Calculations on WReS₃Se (P3m1) with PBE+D3(BJ) yield a unit cell volume (6 atoms) of 108.2 Å³.

Calculations on hcp Hf (P63/mmc) with optB86b-vdW yield a volume of the unit cell (2 atoms) of 43.79 Å³.

Calculations on ZrNbSi₂As₂ (P4mm) with WC yield a volume of the unit cell (Z = 1) of 100.7 Å³.

Calculations on ordered Si₀.₂₅Ge₀.₇₅ (R3m) with GFN1-xTB (tight binding) yield a unit cell volume (hexagonal axes) of 284.8 Å³ and a number of atoms in the cell of 12.

Calculations on BaInNpO6 (P-31c) with r2SCAN yield a conventional cell volume of 308.9 Å³, a number of formula units Z of 2 and a volume per atom of 17.16 Å³.

With PBE, we obtain for Pt₅Sn (P-3m1) a unit cell volume (Z = 2) of 196.4 Å³.

With PET-MAD-S 1.6 (machine-learned potential), we obtain for GeSiC₂ (R3m) a unit cell volume (hexagonal axes) of 137.6 Å³ and a number of formula units Z of 3.

Calculations on Nb8AsP7 (Cmm2) with r2SCAN+rVV10 yield a unit-cell volume (32 atoms) of 514.0 Å³.

With PET-OMAD-S+D3(BJ) (machine-learned potential), we obtain for Sr2TiZrO6 (P4/mmm) a unit cell volume of 126.6 Å³, a number of formula units Z of 1 and a volume per atom of 12.66 Å³.

With PBEsol, we obtain for Re₂RuOs₂ (Ama2) a volume of the unit cell of 280.2 Å³ and a number of formula units Z of 4.

With r2SCAN, we obtain for Y₂Ir₂In₃ (C2/m) a volume of the conventional unit cell (14 atoms) of 303.7 Å³.

With PBEsol, we obtain for In₃PAs₂ (Imm2) a cell volume V (12 atoms) of 325.2 Å³ and a volume per atom of 27.10 Å³.

Calculations on NaLiMn₃O₆ (C2) with CHGNet 0.3.0 (machine-learned potential) yield a unit cell volume (Z = 2) of 248.2 Å³ and a volume per atom of 11.28 Å³.

Calculations on ZnCd3O8 (R-3) with PBEsol yield a cell volume (hexagonal axes) of 418.6 Å³ and a number of atoms in the cell of 36.

With rVV10, we obtain for TiFe₂Ga (P4/mmm) a unit cell volume of 50.26 Å³ and a number of atoms in the cell of 4.

Calculations on Ta₅CrRu₄ (P4/mmm) with r2SCAN yield a unit cell volume of 155.4 Å³, a number of formula units Z of 1 and a volume per atom of 15.54 Å³.

Calculations on Al6As5Se (C2/m) with MACE-MPA-0 (machine-learned potential) yield a unit-cell volume of 443.1 Å³ and a number of formula units Z of 2.

Calculations on Mg₂ZnO₃ (Immm) with BLYP yield a conventional cell volume (Z = 2) of 121.2 Å³ and a volume per atom of 10.10 Å³.

Calculations on palladium diselenide (P2₁/c) with vdW-DF3-opt2 yield a unit cell volume (Z = 2) of 129.9 Å³.

With PET-OMat-S (machine-learned potential), we obtain for Mg2Pb3S4Se (Imm2) a unit cell volume of 484.7 Å³ and a number of atoms in the cell of 20.

Calculations on Na2TlNbO4 (I-42m) with r2SCAN+D3(BJ) yield a unit cell volume of 258.4 Å³ and a number of formula units Z of 2.

With r2SCAN, we obtain for β-lithium metatitanate (C2/c) a cell volume V (Z = 8) of 421.9 Å³.

With r2SCAN+rVV10, we obtain for Bi₂CdS₄ (C2/m) a cell volume V (Z = 4) of 682.6 Å³.

Calculations on PtPd₃Te₂Se₆ (P1) with PET-OMAD-S (machine-learned potential) yield a cell volume of 245.9 Å³, a number of atoms in the cell of 12 and a volume per atom of 20.49 Å³.